DFT results

formula, symmetry, theory, result
Au2Ga intermetallic, P21/m, r²SCAN, principal EFG component Vzz at the Ga site -4.24 ×10²¹ V/m²; ηQ(Ga) 0.23; magnitude of e²qQ/h at the Ga site 17.5 MHz; highest ν_NQR(Ga) 8.85 MHz
GaAl(PO4)2, C2, r²SCAN, principal EFG component Vzz at the Ga site -0.83 ×10²¹ V/m²; ηQ(Ga) 0.43; magnitude of e²qQ/h at the Ga site 3.42 MHz; highest ν_NQR(Ga) 1.76 MHz; principal EFG component Vzz at the Al site -0.55 ×10²¹ V/m²; ηQ(Al) 0.69
Y3Fe7Co2 intermetallic, R-3m, r²SCAN, principal EFG component Vzz at the Co site -8.40 ×10²¹ V/m²; ηQ(Co) 0.00; magnitude of e²qQ/h at the Co site 85.3 MHz; highest ν_NQR(Co) 18.3 MHz
Pt6B (platinum boride), Fddd, r²SCAN, principal EFG component Vzz at the B site 0.73 ×10²¹ V/m²; ηQ(B) 0.67; magnitude of e²qQ/h at the B site 0.712 MHz; highest ν_NQR(B) 0.382 MHz
CsKGa2H8, R-3, r²SCAN, principal EFG component Vzz at the Cs site -0.41 ×10²¹ V/m²; ηQ(Cs) 0.00; magnitude of e²qQ/h at the Cs site 0.034 MHz; highest ν_NQR(Cs) 0.007 MHz; principal EFG component Vzz at the K site 0.29 ×10²¹ V/m²; ηQ(K) 0.00
Sm3Co2Ge3, Cmcm, r²SCAN, principal EFG component Vzz at the Co site -5.58 ×10²¹ V/m²; ηQ(Co) 0.84; magnitude of e²qQ/h at the Co site 56.6 MHz; highest ν_NQR(Co) 11.2 MHz
Na5AcBr8 (sodium actinium bromide), I-4, r2SCAN+rVV10, principal EFG component Vzz at the Ac site 10.7 ×10²¹ V/m²; ηQ(Ac) 0.00
BaMnVF7 (barium manganese vanadium fluoride), C2/c, r2SCAN+U, principal EFG component Vzz at the Ba site -10.8 ×10²¹ V/m²; ηQ(Ba) 0.74; magnitude of e²qQ/h at the Ba site 61.7 MHz; highest ν_NQR(Ba) 33.5 MHz; principal EFG component Vzz at the Mn site -3.59 ×10²¹ V/m²; ηQ(Mn) 0.87
Ta2Ni3Pt4, C2/m, r²SCAN, principal EFG component Vzz at the Ta site 9.82 ×10²¹ V/m²; ηQ(Ta) 0.70; magnitude of e²qQ/h at the Ta site 753 MHz; highest ν_NQR(Ta) 153 MHz
Co2NiSi2, Pmma, r²SCAN, principal EFG component Vzz at the Ni site 2.56 ×10²¹ V/m²; ηQ(Ni) 0.48; magnitude of e²qQ/h at the Ni site 10.0 MHz; highest ν_NQR(Ni) 5.20 MHz
BaCa2MgSe4 (barium calcium magnesium selenide), Cmcm, r2SCAN+rVV10, principal EFG component Vzz at the Ba site -2.92 ×10²¹ V/m²; ηQ(Ba) 0.68; magnitude of e²qQ/h at the Ba site 16.7 MHz; highest ν_NQR(Ba) 8.95 MHz; principal EFG component Vzz at the Ca site 1.07 ×10²¹ V/m²; ηQ(Ca) 0.21
NbMoRhPt intermetallic, Pmmm, r²SCAN, principal EFG component Vzz at the Nb site -0.87 ×10²¹ V/m²; magnitude of e²qQ/h at the Nb site 6.75 MHz; highest ν_NQR(Nb) 1.12 MHz
TlMgTeI, P3m1, r2SCAN+rVV10, principal EFG component Vzz at the Tl site -4.29 ×10²¹ V/m²; ηQ(Tl) 0.00; principal EFG component Vzz at the Mg site 0.21 ×10²¹ V/m²; ηQ(Mg) 0.00; magnitude of e²qQ/h at the Mg site 0.995 MHz; highest ν_NQR(Mg) 0.299 MHz
Cu2FeAl intermetallic, P4/mmm, r²SCAN, principal EFG component Vzz at the Cu site 3.36 ×10²¹ V/m²; ηQ(Cu) 0.73; magnitude of e²qQ/h at the Cu site 17.9 MHz; highest ν_NQR(Cu) 9.69 MHz; principal EFG component Vzz at the Fe site 2.54 ×10²¹ V/m²; ηQ(Fe) 0.00
Ca3NiSi3 (calcium nickel silicide), C2/m, r²SCAN, principal EFG component Vzz at the Ni site 2.19 ×10²¹ V/m²; ηQ(Ni) 0.04; magnitude of e²qQ/h at the Ni site 8.59 MHz; highest ν_NQR(Ni) 4.30 MHz
TcAlGe (technetium aluminum germanide), I4mm, r²SCAN, principal EFG component Vzz at the Tc site -7.78 ×10²¹ V/m²; ηQ(Tc) 0.00; magnitude of e²qQ/h at the Tc site 24.3 MHz; highest ν_NQR(Tc) 4.04 MHz; principal EFG component Vzz at the Al site -1.70 ×10²¹ V/m²; ηQ(Al) 0.00
Ag2MgTeS4, Imma, r²SCAN, principal EFG component Vzz at the Mg site 0.30 ×10²¹ V/m²; ηQ(Mg) 0.57; magnitude of e²qQ/h at the Mg site 1.43 MHz; highest ν_NQR(Mg) 0.407 MHz; principal EFG component Vzz at the Te site -5.67 ×10²¹ V/m²; ηQ(Te) 0.76
Cs5CuPoO2, P4/mmm, r2SCAN+rVV10, principal EFG component Vzz at the Cu site -10.9 ×10²¹ V/m²; ηQ(Cu) 0.00; magnitude of e²qQ/h at the Cu site 58.0 MHz; highest ν_NQR(Cu) 29.0 MHz; principal EFG component Vzz at the Po site 1.37 ×10²¹ V/m²; ηQ(Po) 0.00
Tl2HgNp3O12 (thallium mercury neptunium oxide), C2/m, r²SCAN, principal EFG component Vzz at the Tl site -10.9 ×10²¹ V/m²; ηQ(Tl) 0.85
C8H4BrN2OTl, P21/c, r2SCAN+rVV10, principal EFG component Vzz at the Br site 72.7 ×10²¹ V/m²; ηQ(Br) 0.08; magnitude of e²qQ/h at the Br site 542 MHz; highest ν_NQR(Br) 271 MHz
YScMg intermetallic, Cmcm, r²SCAN, principal EFG component Vzz at the Mg site -0.11 ×10²¹ V/m²; ηQ(Mg) 0.86; magnitude of e²qQ/h at the Mg site 0.516 MHz; highest ν_NQR(Mg) 0.140 MHz
Tl2BaThI8 (thallium barium thorium iodide), P2/m, r2SCAN+rVV10, principal EFG component Vzz at the Tl site 11.0 ×10²¹ V/m²; ηQ(Tl) 0.27; principal EFG component Vzz at the Ba site -7.53 ×10²¹ V/m²; ηQ(Ba) 0.86; magnitude of e²qQ/h at the Ba site 43.0 MHz; highest ν_NQR(Ba) 24.0 MHz
CrNiPt3 intermetallic, Cmcm, r²SCAN, principal EFG component Vzz at the Cr site -0.41 ×10²¹ V/m²; magnitude of e²qQ/h at the Cr site 1.50 MHz; highest ν_NQR(Cr) 0.794 MHz; principal EFG component Vzz at the Ni site -3.41 ×10²¹ V/m²; ηQ(Ni) 0.96
VFeP, Pnma, r²SCAN, principal EFG component Vzz at the V site -3.13 ×10²¹ V/m²; ηQ(V) 0.04; magnitude of e²qQ/h at the V site 3.93 MHz; highest ν_NQR(V) 0.842 MHz; principal EFG component Vzz at the Fe site -2.01 ×10²¹ V/m²; ηQ(Fe) 0.53
K6BaI8, Fm-3m, r2SCAN+rVV10, principal EFG component Vzz at the K site 0.039 ×10²¹ V/m²; ηQ(K) 0.24; magnitude of e²qQ/h at the K site 0.057 MHz; highest ν_NQR(K) 0.029 MHz; principal EFG component Vzz at the Ba site 0.00 ×10²¹ V/m²
ordered Rb0.4Li0.6Br, C2/m, r2SCAN+rVV10, principal EFG component Vzz at the Rb site -1.85 ×10²¹ V/m²; ηQ(Rb) 0.48; magnitude of e²qQ/h at the Rb site 5.99 MHz; highest ν_NQR(Rb) 3.11 MHz
La3Au4Sn2 intermetallic, C2/m, r²SCAN, principal EFG component Vzz at the Sn site 7.59 ×10²¹ V/m²; ηQ(Sn) 0.43
K3CrRh2Se6 (potassium chromium rhodium selenide), C2/m, r²SCAN, principal EFG component Vzz at the Cr site 1.71 ×10²¹ V/m²; ηQ(Cr) 0.00; magnitude of e²qQ/h at the Cr site 6.22 MHz; highest ν_NQR(Cr) 3.11 MHz; principal EFG component Vzz at the Rh site 0.67 ×10²¹ V/m²; ηQ(Rh) 0.03
Sr2Sc2(B2O5)(BO3)2, P-1, r²SCAN, principal EFG component Vzz at the Sr site -2.30 ×10²¹ V/m²; ηQ(Sr) 0.80; magnitude of e²qQ/h at the Sr site 17.0 MHz; highest ν_NQR(Sr) 2.68 MHz; principal EFG component Vzz at the Sc site -1.72 ×10²¹ V/m²; ηQ(Sc) 0.76
Ti2VRu3 intermetallic, P4/mmm, r²SCAN, principal EFG component Vzz at the Ti site 0.02 ×10²¹ V/m²; principal EFG component Vzz at the V site -2.10 ×10²¹ V/m²; ηQ(V) 0.40; magnitude of e²qQ/h at the V site 2.63 MHz; highest ν_NQR(V) 0.555 MHz
Fe3Ni, Immm, r²SCAN, principal EFG component Vzz at the Ni site 0.81 ×10²¹ V/m²; ηQ(Ni) 0.64; magnitude of e²qQ/h at the Ni site 3.17 MHz; highest ν_NQR(Ni) 1.69 MHz
ScZnGa intermetallic, P-6m2, r²SCAN, principal EFG component Vzz at the Sc site -2.25 ×10²¹ V/m²; ηQ(Sc) 0.00; magnitude of e²qQ/h at the Sc site 12.0 MHz; highest ν_NQR(Sc) 2.57 MHz; principal EFG component Vzz at the Zn site 5.00 ×10²¹ V/m²; ηQ(Zn) 0.00